Computed values

According to DFT-r2SCAN, Ti₅Nb₂B₁₂ (titanium niobium boride) in Immm has a cell volume V (Z = 2) of 347.3 Å³.

According to DFT-HSE06, Zn₄Be₂Se₂TeS₃ in Cm has a unit cell volume (24 atoms) of 489.1 Å³.